First-principles data

When trigonal AlBN2 (P-3m1) is calculated with revPBE+D3(BJ) (remark: doubtful: it relaxed to a cell whose proportions differ from the given one's by over 8%), the cell volume V (Z = 2) is 90.09 Å³ and the volume per atom is 11.26 Å³.
We ran r2SCAN meta-GGA on tetragonal Sr2AgZn4Al3 (P-4m2) and found that its volume of the unit cell is 210.3 Å³, its number of atoms in the cell is 10 and its volume per atom is 21.03 Å³.
When tetragonal K2RuO2Cl4 (I4/mmm) is calculated with r2SCAN meta-GGA, the unit cell volume (Z = 2) is 424.3 Å³.
When trigonal AgInOS (P3m1) is calculated with DFT (PBE), the cell volume (4 atoms) is 81.02 Å³.
When monoclinic SiTeS (P21/c) is calculated with r2SCAN meta-GGA, the volume of the unit cell is 375.7 Å³ and the number of formula units Z is 4.
When monoclinic PdRu3Ge4 (Pm) is calculated with r2SCAN meta-GGA, the unit cell volume (8 atoms) is 120.3 Å³.
We ran r2SCAN meta-GGA on tetragonal Ni2CuAl (P4/mmm) and found that its unit-cell volume is 44.80 Å³ and its number of atoms in the cell is 4.
When orthorhombic HfCo2PH (Cmcm) is calculated with r2SCAN meta-GGA, the unit cell volume (20 atoms) is 212.2 Å³.
We ran rigid-ion Morse (force field) on cubic Mg4TiSiO8 (F-43m) and found that its unit cell volume is 576.0 Å³ and its number of formula units Z is 4.
We ran DFT-LDA on InAl4P5 (R3m) and found that its unit-cell volume (hexagonal axes) is 627.7 Å³, its number of formula units Z is 3 and its volume per atom is 20.92 Å³.
We ran r2SCAN+rVV10 on monoclinic Sn6S2Se3Te (P2/m) and found that its unit cell volume (12 atoms) is 319.0 Å³.
We ran DFT (PBEsol) on monoclinic Ca2Ag2Hg (C2/m) and found that its unit cell volume is 473.2 Å³ and its number of atoms in the cell is 20.
When monoclinic Zr2Mo2CN (P2/m) is calculated with SG4, the cell volume V (6 atoms) is 83.67 Å³.
When rhombohedral TiNbC (R3m) is calculated with SevenNet-l3i5 (machine-learned potential), the cell volume V (hexagonal axes, Z = 3) is 124.3 Å³.
We ran r2SCAN+rVV10 on Rb2NaAsBr6 (P21/c) and found that its unit cell volume is 637.4 Å³ and its number of atoms in the cell is 20.
We ran r2SCAN+U on InCrO3 (P21/c) and found that its volume of the conventional unit cell (Z = 4) is 225.2 Å³ and its volume per atom is 11.26 Å³.
We ran r2SCAN meta-GGA on orthorhombic neodymium hydride oxide (Pnma) and found that its conventional cell volume is 147.4 Å³, its number of atoms in the cell is 12 and its volume per atom is 12.28 Å³.
We ran SevenNet-l3i5 (machine-learned potential) on cubic Zr3ScS4 (Pm-3m) and found that its unit cell volume (Z = 1) is 144.0 Å³ and its volume per atom is 18.01 Å³.
We ran PBE+D3(BJ) on hexagonal SnSiC2 (P63mc) and found that its volume of the unit cell is 106.3 Å³ and its number of atoms in the cell is 8.
When tetragonal Nb8Os (I4/mmm) is calculated with PET-OMat-S (machine-learned potential), the unit cell volume is 320.2 Å³ and the number of atoms in the cell is 18.
We ran PET-OMAD-S (machine-learned potential) on Li3Y3Pd2PtSi3 (Imm2) and found that its volume of the conventional unit cell (24 atoms) is 393.0 Å³.
We ran PET-OMAD-S (machine-learned potential) on zinc-blende SiSn and found that its unit cell volume is 215.3 Å³, its number of formula units Z is 4 and its volume per atom is 26.91 Å³.
When ZrPtSi3 (P2/m) is calculated with DFT (PBEsol), the unit cell volume is 164.2 Å³ and the number of formula units Z is 2.
We ran r2SCAN+rVV10 on cubic NaLi2Sb (Fm-3m) and found that its unit cell volume is 311.5 Å³ and its number of formula units Z is 4.
When monoclinic Li10CuAgO8 (C2/m) is calculated with HSE06 hybrid DFT, the cell volume (40 atoms) is 389.5 Å³.
When orthorhombic Cd3PbTe4 (Pmm2) is calculated with PET-MAD-S 1.6 (machine-learned potential), the unit cell volume is 304.2 Å³ and the number of atoms in the cell is 8.
When black elemental phosphorus (Cmce) is calculated with r2SCAN+D3(BJ), the cell volume V is 155.4 Å³, the number of atoms in the cell is 8 and the volume per atom is 19.43 Å³.
We ran r2SCAN+U+rVV10 on Cs2NaNiCl6 (P-3m1) and found that its unit cell volume is 272.2 Å³, its number of atoms in the cell is 10 and its volume per atom is 27.22 Å³.
When tetragonal CaRu2Al3 (P4/mmm) is calculated with HSE06 hybrid DFT, the unit cell volume (6 atoms) is 98.02 Å³.
We ran MACE-MPA-0 (machine-learned potential) on tetragonal CoNiSi4 (I41/amd) and found that its cell volume (24 atoms) is 315.4 Å³.
When cubic Cu3Pt4O12 (Im-3) is calculated with r2SCAN meta-GGA, the unit cell volume is 407.7 Å³ and the number of formula units Z is 2.
When orthorhombic TmMg3Au2 (Pmc21) is calculated with r2SCAN meta-GGA, the cell volume V (Z = 2) is 249.8 Å³.